Calculated properties

According to r²SCAN, HfTaNbIr (F-43m, cubic) (remark: metallic, and in good metals electrons carry most of the heat) has a carrier thermal conductivity at 300 K according to the Wiedemann–Franz law of 31 W m⁻¹ K⁻¹, a B/G of 2.67, a vl of 4.54 km s⁻¹, a transverse wave speed cT of 2.27 km s⁻¹, an average sound speed v_avg of 2.55 km s⁻¹, a Debye temperature of 294 K and a κph,min of 0.76 W m⁻¹ K⁻¹. According to r²SCAN, ZrPd2Pt (P4/mmm) (remark: metallic, and in good metals electrons carry most of the heat) has a carrier thermal conductivity at 300 K according to the Wiedemann–Franz law of 53 W m⁻¹ K⁻¹, a B/G of 2.19, a vl of 5.05 km s⁻¹, a transverse wave speed cT of 2.69 km s⁻¹, an average sound speed v_avg of 3.01 km s⁻¹, a Debye temperature of 355 K and a κph,min of 0.91 W m⁻¹ K⁻¹. According to r²SCAN, NiRhCu6 (P4/mmm) (remark: metallic, and in good metals electrons carry most of the heat) has a carrier thermal conductivity at 300 K according to the Wiedemann–Franz law of 98 W m⁻¹ K⁻¹, a B/G of 3.70, a vl of 5.08 km s⁻¹, a transverse wave speed cT of 2.26 km s⁻¹, an average sound speed v_avg of 2.55 km s⁻¹, a Debye temperature of 335 K and a κph,min of 1.0 W m⁻¹ K⁻¹. According to r²SCAN, KCu2Se2 (I4/mmm, tetragonal) (remark: metallic, and in good metals electrons carry most of the heat) has a carrier thermal conductivity at 300 K according to the Wiedemann–Franz law of 16 W m⁻¹ K⁻¹, a B/G of 2.39, a vl of 3.43 km s⁻¹, a transverse wave speed cT of 1.78 km s⁻¹, an average sound speed v_avg of 1.99 km s⁻¹, a Debye temperature of 213 K and a κph,min of 0.50 W m⁻¹ K⁻¹. According to Boltzmann equation in r²SCAN, SrHfP2 (R-3m) (remark: without scattering by electrons; metallic, and in good metals electrons carry most of the heat; the lattice part leaves out scattering by electrons, so may be too high) has a Wiedemann–Franz estimate of the electron thermal conductivity in PBEsol at 300 K of 23.00 W m⁻¹ K⁻¹, a ratio of maximum to minimum directional lattice thermal conductivity at 300 K from the Boltzmann transport equation with the r2SCAN functional of 1.41, a minimum over directions of the lattice thermal conductivity κl at 300 K from r2SCAN Boltzmann transport of 6.01 W m⁻¹ K⁻¹, an isotropic average of the lattice thermal conductivity tensor at 300 K (Boltzmann transport, r2SCAN meta-GGA) of 7.64 W m⁻¹ K⁻¹ and a direction-averaged κL (r2SCAN, 300 K, 20 nm grains) of 3.18 W m⁻¹ K⁻¹. According to r²SCAN, ScHfIr2 (I4/mmm, tetragonal) (remark: metallic, and in good metals electrons carry most of the heat) has a Wiedemann–Franz estimate of the electron thermal conductivity in PBEsol at 300 K of 62 W m⁻¹ K⁻¹, a B/G of 2.55, a vl of 4.56 km s⁻¹, a transverse wave speed cT of 2.31 km s⁻¹, an average sound speed v_avg of 2.59 km s⁻¹, a Debye temperature of 300 K and a κph,min of 0.77 W m⁻¹ K⁻¹. According to r²SCAN, Ru2Pt (I4/mmm, tetragonal) (remark: metallic, and in good metals electrons carry most of the heat) has a carrier thermal conductivity at 300 K according to the Wiedemann–Franz law of 90 W m⁻¹ K⁻¹, a B/G of 1.72, a vl of 5.90 km s⁻¹, a transverse wave speed cT of 3.38 km s⁻¹, an average sound speed v_avg of 3.75 km s⁻¹, a Debye temperature of 462 K and a κph,min of 1.2 W m⁻¹ K⁻¹. At the r²SCAN level, Pd5AgSe (P4/mmm, tetragonal) (remark: metallic, and in good metals electrons carry most of the heat) shows a carrier thermal conductivity at 300 K according to the Wiedemann–Franz law of 59 W m⁻¹ K⁻¹, a B/G of 3.46, a vl of 4.40 km s⁻¹, a transverse wave speed cT of 2.01 km s⁻¹, an average sound speed v_avg of 2.26 km s⁻¹, a Debye temperature of 266 K and a κph,min of 0.73 W m⁻¹ K⁻¹. According to r²SCAN, Pd5TlP (P4/mmm) (remark: metallic, and in good metals electrons carry most of the heat) has a carrier thermal conductivity at 300 K according to the Wiedemann–Franz law of 53 W m⁻¹ K⁻¹, a B/G of 2.99, a vl of 4.50 km s⁻¹, a transverse wave speed cT of 2.16 km s⁻¹, an average sound speed v_avg of 2.43 km s⁻¹, a Debye temperature of 288 K and a κph,min of 0.78 W m⁻¹ K⁻¹. According to r²SCAN, WRu3 (P-6m2, hexagonal) (300 K) (remark: metallic, and in good metals electrons carry most of the heat; the lattice part leaves out scattering by electrons, so may be too high) has a carrier thermal conductivity at 300 K according to the Wiedemann–Franz law of 40 W m⁻¹ K⁻¹, a κ_lat of 18 W m⁻¹ K⁻¹, an isotopically pure lattice thermal conductivity of 22 W m⁻¹ K⁻¹, a κ_lat (grain size 100 nm) of 13 W m⁻¹ K⁻¹, a lattice thermal diffusivity (D_lat) of 6.5 mm²/s, a CV per unit volume of 2.77 MJ/(m³ K) and a specific-heat-weighted anharmonic phonon linewidth in percent of frequency of 0.40. According to r²SCAN, ordered Nb2Sn0.5Ge0.5B (P-6m2, hexagonal) (remark: metallic, and in good metals electrons carry most of the heat) has a carrier thermal conductivity at 300 K according to the Wiedemann–Franz law of 22 W m⁻¹ K⁻¹, a B/G of 2.26, a vl of 5.98 km s⁻¹, a transverse wave speed cT of 3.15 km s⁻¹, an average sound speed v_avg of 3.53 km s⁻¹, a Debye temperature of 420 K and a κph,min of 1.1 W m⁻¹ K⁻¹. According to r²SCAN, ZrSi2-type LuGe2 (remark: metallic, and in good metals electrons carry most of the heat) has a carrier thermal conductivity at 300 K according to the Wiedemann–Franz law of 31 W m⁻¹ K⁻¹, a B/G of 1.55, a vl of 4.12 km s⁻¹, a transverse wave speed cT of 2.43 km s⁻¹, an average sound speed v_avg of 2.69 km s⁻¹, a Debye temperature of 295 K and a κph,min of 0.68 W m⁻¹ K⁻¹. According to r²SCAN, Sr3Mg4Ge4 (Immm, orthorhombic) (remark: metallic, and in good metals electrons carry most of the heat) has a Wiedemann–Franz estimate of the electron thermal conductivity in PBEsol at 300 K of 7.0 W m⁻¹ K⁻¹, a B/G of 1.21, a vl of 5.01 km s⁻¹, a transverse wave speed cT of 3.15 km s⁻¹, an average sound speed v_avg of 3.46 km s⁻¹, a Debye temperature of 356 K and a κph,min of 0.75 W m⁻¹ K⁻¹. According to r²SCAN, NbNi3 (Pmmn) (at 300 K) (remark: metallic, and in good metals electrons carry most of the heat; the lattice part leaves out scattering by electrons, so may be too high) has a carrier thermal conductivity at 300 K according to the Wiedemann–Franz law of 30 W m⁻¹ K⁻¹, an a-axis lattice thermal conductivity of 14 W m⁻¹ K⁻¹, a κL along b of 16 W m⁻¹ K⁻¹ and a κph ∥ c of 13 W m⁻¹ K⁻¹. According to r²SCAN, LaMg4Cu (P-62m) (remark: metallic, and in good metals electrons carry most of the heat) has a carrier thermal conductivity at 300 K according to the Wiedemann–Franz law of 19 W m⁻¹ K⁻¹, a B/G of 2.37, a vl of 4.48 km s⁻¹, a transverse wave speed cT of 2.33 km s⁻¹, an average sound speed v_avg of 2.61 km s⁻¹, a Debye temperature of 272 K and a κph,min of 0.62 W m⁻¹ K⁻¹. According to r²SCAN, HfZr2 (P6/mmm) (remark: metallic, and in good metals electrons carry most of the heat) has a carrier thermal conductivity at 300 K according to the Wiedemann–Franz law of 22 W m⁻¹ K⁻¹, a B/G of 1.74, a vl of 4.56 km s⁻¹, a transverse wave speed cT of 2.60 km s⁻¹, an average sound speed v_avg of 2.89 km s⁻¹, a Debye temperature of 304 K and a κph,min of 0.68 W m⁻¹ K⁻¹.